First-principles data

crystal	space group	method	remark	result
CaMn(SeO4)2	I-4m2	r2SCAN+U	-	elastic tensor component C11 133 GPa; elastic tensor component C12 25.5 GPa; elastic tensor component C13 62.2 GPa; elastic tensor component C33 215 GPa; elastic tensor component C44 39.4 GPa; elastic tensor component C66 11.1 GPa
Mg2Pd4Ga3	C2/m	r²SCAN	-	elastic tensor component C44 30.7 GPa; elastic tensor component C55 26.4 GPa; elastic tensor component C66 39.0 GPa; elastic tensor component C15 -1.6 GPa; elastic tensor component C25 21.1 GPa; elastic tensor component C35 21.1 GPa
BaPt2SnBi	P21/m	r2SCAN+rVV10	-	elastic tensor component C11 135 GPa; elastic tensor component C12 74.6 GPa; elastic tensor component C13 72.5 GPa; elastic tensor component C23 71.4 GPa; elastic tensor component C33 120 GPa
Mg3HgTe4	P-43m	r2SCAN+rVV10 and r2SCAN	-	elastic tensor component C11 49.8 GPa; elastic tensor component C12 34.5 GPa; elastic tensor component C44 18.6 GPa
BiAlSe	P2_1/m	r2SCAN+rVV10	-	elastic tensor component C46 -7.2 GPa
La2MgFe2	Cmmm	r²SCAN	-	elastic tensor component C11 73.5 GPa; elastic tensor component C12 30.5 GPa; elastic tensor component C13 38.2 GPa; elastic tensor component C22 65.1 GPa; elastic tensor component C23 22.5 GPa; elastic tensor component C33 56.2 GPa
Ba2GaTiTe5	Cmc21	r2SCAN+rVV10	-	elastic tensor component C11 75.6 GPa; elastic tensor component C12 18.1 GPa; elastic tensor component C13 27.9 GPa; elastic tensor component C22 44.4 GPa; elastic tensor component C23 24.7 GPa; elastic tensor component C33 47.8 GPa
MgIn5	Cmmm	r²SCAN	elastically unstable	elastic tensor component C11 55.7 GPa; elastic tensor component C12 39.6 GPa; elastic tensor component C13 38.8 GPa; elastic tensor component C22 49.3 GPa; elastic tensor component C23 43.1 GPa; elastic tensor component C33 50.6 GPa
SrCu6Si2	P4/mmm	r²SCAN	-	elastic tensor component C11 201 GPa; elastic tensor component C12 30.5 GPa; elastic tensor component C13 82.8 GPa; elastic tensor component C33 169 GPa; elastic tensor component C44 79.1 GPa; elastic tensor component C66 25.7 GPa
Co2VSe4	Cm	r²SCAN	-	elastic tensor component C44 47.1 GPa; elastic tensor component C55 46.2 GPa; elastic tensor component C66 27.9 GPa; elastic tensor component C15 -5.3 GPa; elastic tensor component C25 9.5 GPa; elastic tensor component C35 12.7 GPa
Lu2Ni21B6	Fm-3m	r²SCAN	-	elastic tensor component C11 333 GPa; elastic tensor component C12 170 GPa; elastic tensor component C44 92.5 GPa
Sc2PdPt	P4/mmm	r²SCAN	-	elastic tensor component C11 198 GPa; elastic tensor component C12 97.2 GPa; elastic tensor component C13 113 GPa; elastic tensor component C33 186 GPa; elastic tensor component C44 50.3 GPa; elastic tensor component C66 34.1 GPa
SrP2	P2_1/c	r²SCAN	-	elastic tensor component C46 -2.2 GPa
V3OF7	C222_1	r2SCAN+U	-	elastic tensor component C44 60.9 GPa; elastic tensor component C55 25.4 GPa; elastic tensor component C66 19.0 GPa
ErPt2Si	Pnma	r²SCAN	-	elastic tensor component C44 52.2 GPa; elastic tensor component C55 77.8 GPa
MgHf2In	P4/mmm	r²SCAN	-	elastic tensor component C11 141 GPa; elastic tensor component C12 67.3 GPa; elastic tensor component C13 71.1 GPa; elastic tensor component C33 125 GPa; elastic tensor component C44 80.2 GPa; elastic tensor component C66 36.7 GPa